Calculated properties

When CsPO3 (Pnma) is calculated with r2SCAN (remark: has imaginary modes), the electronic dielectric constant is 2.32, the refractive index (RI) is 1.52, the optical anisotropy Δn is 0.012, the reflectance in the transparent region below the gap is 0.043, the electronic contribution to the polarizability is 7.21 Å³ per formula unit and the highest LO frequency of the IR-active modes is 1308 cm⁻¹.
When cubic spinel In₂ZnO₄ is calculated with HSE06, the electronic dielectric constant is 3.90, the refractive index (RI) is 1.98, the optical anisotropy Δn is 0.000, the reflectance in the transparent region below the gap is 0.108 and the electronic contribution to the polarizability is 10.4 Å³ per formula unit.
When rhombohedral Bi₂Te₂S (#160) is calculated with HSE06, the electronic dielectric constant is 18.7, the refractive index (RI) is 4.32, the optical anisotropy Δn is 1.062, the reflectance in the transparent region below the gap is 0.390 and the electronic contribution to the polarizability is 32.4 Å³ per formula unit.
We ran HSE06 on monoclinic FeCuLa₂O₆ (#14) and found that its electronic dielectric constant is 8.17, its refractive index (RI) is 2.86, its optical anisotropy Δn is 0.065, its reflectance in the transparent region below the gap is 0.232 and its electronic contribution to the polarizability is 19.9 Å³ per formula unit.
We ran HSE06 on monoclinic BiTeO₄ (#5) and found that its electronic dielectric constant is 5.02, its refractive index (RI) is 2.24, its optical anisotropy Δn is 0.150, its reflectance in the transparent region below the gap is 0.147 and its electronic contribution to the polarizability is 11.5 Å³ per formula unit.
We ran HSE06 on trigonal AlAgBaF₆ (#149) and found that its electronic dielectric constant is 2.10, its refractive index (RI) is 1.45, its optical anisotropy Δn is 0.024, its reflectance in the transparent region below the gap is 0.033 and its electronic contribution to the polarizability is 9.34 Å³ per formula unit.
When rhombohedral V₂Ca₃O₈ (#166) is calculated with r2SCAN (remark: has imaginary modes), the electronic dielectric constant is 3.75, the refractive index (RI) is 1.94, the optical anisotropy Δn is 0.010, the reflectance in the transparent region below the gap is 0.102, the electronic contribution to the polarizability is 18.9 Å³ per formula unit and the highest LO frequency of the IR-active modes is 1012 cm⁻¹. Experiment gives V2Ca3O8 (R3c) a refractive index of 1.89 (single crystal).
When triclinic ScAg₂SrF₈ (#2) is calculated with HSE06, the electronic dielectric constant is 4.59, the refractive index (RI) is 2.14, the optical anisotropy Δn is 1.440, the reflectance in the transparent region below the gap is 0.132 and the electronic contribution to the polarizability is 22.1 Å³ per formula unit.
When CrTi6O12 (P-1) is calculated with HSE06, the electronic dielectric constant is 6.25, the refractive index (RI) is 2.50, the optical anisotropy Δn is 0.140, the reflectance in the transparent region below the gap is 0.184 and the electronic contribution to the polarizability is 29.1 Å³ per formula unit.
When orthorhombic CrLi₃F₆ is calculated with r2SCAN+U and HSE06, the electronic dielectric constant is 2.14, the ionic part of the relative permittivity is 4.89, the refractive index (RI) is 1.46, the optical anisotropy Δn is 0.030, the reflectance in the transparent region below the gap is 0.035 and the electronic contribution to the polarizability is 6.51 Å³ per formula unit.
We ran r2SCAN+U and HSE06 on Ca2CoF6 (P21/c) and found that its electronic dielectric constant is 2.12, its ionic part of the relative permittivity is 4.42, its refractive index (RI) is 1.46, its optical anisotropy Δn is 0.023, its reflectance in the transparent region below the gap is 0.034 and its electronic contribution to the polarizability is 8.02 Å³ per formula unit.
When hexagonal CdOHCl (#186) is calculated with r2SCAN and r2SCAN+rVV10, the electronic dielectric constant is 3.40, the ionic part of the relative permittivity is 4.35, the refractive index (RI) is 1.84, the optical anisotropy Δn is 0.061, the reflectance in the transparent region below the gap is 0.088 and the electronic contribution to the polarizability is 6.24 Å³ per formula unit.